With DFT-r2SCAN, we obtain for a CrSi2-type TaGe2(10-10) slab a surface energy σ of 1.63 J m⁻².

With DFT-r2SCAN, we obtain for a CuPt2(10-11) slab (space group R-3m) (film 11.6 angstroms in thickness) a surface energy σ of 1.66 J m⁻².

With DFT-r2SCAN, we obtain for the (101) surface of Fe6GeSi (space group P4/mmm) (ending in half a plane of Fe over 2 Fe and GeSi) a surface energy σ of 2.23 J m⁻².

With DFT-r2SCAN, we obtain for a TiInF5(010) slab (space group Imm2) (film 4.5 angstroms in thickness) (remark: doubtful: it includes the strain energy of another functional's geometry) a surface energy σ of 0.16 J m⁻².

With DFT-r2SCAN, we obtain for a La2SrO4(211) slab (space group Fd-3m) (remark: may be polar) a surface energy σ of 0.97 J m⁻².

With DFT-r2SCAN, we obtain for the (10-10) surface of Sr3Mn2WO9 (space group P-3m1) (ending in half a plane of O over SrMnO, 2 O and SrWO) a surface energy σ of 1.23 J m⁻².

With DFT-r2SCAN, we obtain for a Pb2SO4F2(31-1) slab (space group C2/c) (terminated by O (out of PbOF), with PbF (out of PbOF) and S beneath) a surface energy σ of 0.32 J m⁻².

Calculations on a BiLa4Te3(001) slab (space group I4/mmm) with DFT-r2SCAN yield a surface energy σ of 0.48 J m⁻².